Computed values

cubic HfN(100)/hexagonal BeO(11-20) stack
functional: r²SCAN+rVV10 with HSE06 band edges
remark: this method failed a lab check: a barrier's change between two metals on one substrate
φ_Bn: 4.19 eV
φ_Bp: 5.40 eV

cubic Ti2C(111)/trigonal HfS2(0001) stack
functional: r²SCAN+rVV10 with HSE06 band edges
remark: this method failed a lab check: a barrier's change between two metals on one substrate
φ_Bn: 0.27 eV
φ_Bp: 1.58 eV

monoclinic NbTe2(10-1)/trigonal CaCd2Sb2(10-11) stack
functional: r²SCAN+rVV10 with HSE06 band edges
remark: this method failed a lab check: a barrier's change between two metals on one substrate
φ_Bn: 0.91 eV
φ_Bp: -0.33 eV

VNi2 on a c-BN(110) substrate
functional: r²SCAN with HSE06 band edges
remark: this method failed its lab check
φ_Bn: 2.94 eV
φ_Bp: 2.84 eV

cubic Fe(100)/hexagonal Si3N4(10-10) stack
functional: r²SCAN+rVV10 with HSE06 band edges
remark: this method failed a lab check: a barrier's change between two metals on one substrate
φ_Bn: 3.65 eV
φ_Bp: 2.14 eV

I4/mmm Mn2Au(001) on R-3m AgScO2(01-12)
functional: r²SCAN+rVV10 with HSE06 band edges
remark: this method failed a lab check: a barrier's change between two metals on one substrate
φ_Bn: 0.71 eV
φ_Bp: 2.81 eV

Cmcm CaAg(010) on Pmn21 Cu2MgSiSe4(110)
functional: r²SCAN+rVV10 with HSE06 band edges
remark: this method failed a lab check: a barrier's change between two metals on one substrate
φ_Bn: 0.17 eV
φ_Bp: 1.94 eV

orthorhombic Fe3Al2Si4(001)/tetragonal Ca4Sb2O(001) stack
functional: r²SCAN+rVV10 with HSE06 band edges
remark: this method failed a lab check: a barrier's change between two metals on one substrate
φ_Bn: 0.251 eV
φ_Bp: 1.11 eV

hexagonal YGa2(0001)/ferroelectric orthorhombic ZrO2(100) stack
functional: r²SCAN+rVV10 with HSE06 band edges
remark: this method failed a lab check: a barrier's change between two metals on one substrate
φ_Bn: 0.76 eV
φ_Bp: 4.75 eV

cubic HoTe(100)/tetragonal ZnSnAs2(100) stack
functional: r²SCAN+rVV10 with HSE06 band edges
remark: this method failed a lab check: a barrier's change between two metals on one substrate; 4f levels left out
φ_Bn: 0.09 eV
φ_Bp: 0.56 eV

δ-NbN(100)/orthorhombic BaTiO3(100) stack
functional: r²SCAN+rVV10 with HSE06 band edges
remark: this method failed a lab check: a barrier's change between two metals on one substrate
φ_Bn: 0.167 eV
φ_Bp: 3.35 eV

Fm-3m VH2(110) on I41/amd HfSiO4(100)
functional: r²SCAN+rVV10 with HSE06 band edges
remark: this method failed a lab check: a barrier's change between two metals on one substrate
φ_Bn: 2.32 eV
φ_Bp: 4.97 eV

I41md NbAs(001) on F-43m BN(110)
functional: r²SCAN+rVV10 with HSE06 band edges
remark: this method failed a lab check: a barrier's change between two metals on one substrate
φ_Bn: 3.49 eV
φ_Bp: 2.30 eV

Yb3Si5 on an AlP(110) substrate
functional: r²SCAN with HSE06 band edges
remark: this method failed a lab check: a barrier's change between two contacts on one III–V crystal; this method failed a lab check: a barrier's change between two nitrides or other such compounds on Si or Ge
φ_Bn: 0.41 eV
φ_Bp: 1.85 eV

amorphous Al0.8P0.2O1.7 on GaN
functional: r²SCAN with hybrid band edges
remark: a learned potential made the glass; this method failed a lab check: barrier for electrons
E_c(Al0.8P0.2O1.7) - E_c(GaN): 3.416 eV

rock-salt HoS(100)/orthorhombic SrBi2Ta2O9(100) stack
functional: r²SCAN+rVV10 with HSE06 band edges
remark: this method failed a lab check: a barrier's change between two metals on one substrate; 4f levels left out
φ_Bn: 1.23 eV
φ_Bp: 2.51 eV

Si–Be0.5Lu0.5O0.76N0.33 interface
functional: r²SCAN with hybrid band edges
remark: a learned potential made the glass; this method failed its lab check
E_c(Be0.5Lu0.5O0.76N0.33) - E_c(Si): 1.691 eV
E_v(Si) - E_v(Be0.5Lu0.5O0.76N0.33): 1.682 eV

orthorhombic Cu2SnTe3(010)/pyrochlore Lu2Sn2O7(110) stack
functional: r²SCAN+rVV10 with HSE06 band edges
remark: this method failed a lab check: a barrier's change between two metals on one substrate
φ_Bn: 1.44 eV
φ_Bp: 3.01 eV

B2 VTc(100)/tetragonal SnO2(110) stack
functional: r²SCAN+rVV10 with HSE06 band edges
remark: this method failed a lab check: a barrier's change between two metals on one substrate
φ_Bn: -0.375 eV
φ_Bp: 3.23 eV

cubic YIr2(111)/tetragonal MgF2(101) stack
functional: r²SCAN+rVV10 with HSE06 band edges
remark: this method failed a lab check: a barrier's change between two metals on one substrate
φ_Bn: 2.41 eV
φ_Bp: 7.22 eV

fcc Ag(110)/cubic CsBr(110) stack
functional: r²SCAN+rVV10 with HSE06 band edges
remark: this method failed a lab check: a barrier's change between two metals on one substrate
φ_Bn: 2.37 eV
φ_Bp: 3.20 eV

C2/m CoGe(001) on P63mc CdS(10-10)
functional: r²SCAN+rVV10 with HSE06 band edges
remark: this method failed a lab check: a barrier's change between two metals on one substrate
φ_Bn: 0.46 eV
φ_Bp: 1.73 eV

BaO-terminated BaZrO3(001) (cubic perovskite type)–Ag(111) interface
functional: r²SCAN+rVV10 with HSE06 band edges
φ_Bn: 2.53 eV

orthorhombic FeAl3Si2(110)/orthorhombic CaCl2(110) stack
functional: r²SCAN+rVV10 with HSE06 band edges
remark: this method failed a lab check: a barrier's change between two metals on one substrate
φ_Bn: 2.22 eV
φ_Bp: 4.83 eV

fluorite-type NiSi2(111)/hexagonal BeO(11-20) stack
functional: r²SCAN+rVV10 with HSE06 band edges
remark: this method failed a lab check: a barrier's change between two metals on one substrate
φ_Bn: 4.66 eV
φ_Bp: 4.94 eV

WB2 on a Si(110) substrate
functional: r²SCAN with HSE06 band edges
remark: this method failed its lab check
φ_Bn: 0.46 eV
φ_Bp: 0.66 eV

fcc Pt(110)/orthorhombic Sc2Te3(001) stack
functional: r²SCAN+rVV10 with HSE06 band edges
remark: this method failed a lab check: a barrier's change between two metals on one substrate
φ_Bn: 0.286 eV
φ_Bp: 0.0425 eV

Si→N substitution at the TiSi(111)/Si(001) junction interface, 1.12×10¹⁴ per cm²
functional: HSE
remark: another sort of site lies lower; an idealized interface; the same calculation in r2SCAN failed its lab check
n-type SBH: 0.59 eV
Schottky barrier height for holes: 0.56 eV

MgF2(101) (rutile type)–Pt3Sn(111) interface
functional: r²SCAN+rVV10 with HSE06 band edges
φ_Bn: 3.72 eV

YAs on AlGaAs2(110)
functional: r²SCAN with HSE06 band edges
remark: this method failed a lab check: a barrier's change between two contacts on one III–V crystal; this method failed a lab check: a barrier's change between two nitrides or other such compounds on Si or Ge
φ_Bn: 1.16 eV
φ_Bp: 0.58 eV

cubic TiRu(110)/cubic AlP(110) stack
functional: r²SCAN+rVV10 with HSE06 band edges
remark: this method failed a lab check: a barrier's change between two metals on one substrate
φ_Bn: 0.56 eV
φ_Bp: 1.70 eV

P63/mmc Nb2AlC(0001) on Pm-3m KZnF3(100)
functional: r²SCAN+rVV10 with HSE06 band edges
remark: this method failed a lab check: a barrier's change between two metals on one substrate
φ_Bn: 1.63 eV
φ_Bp: 4.75 eV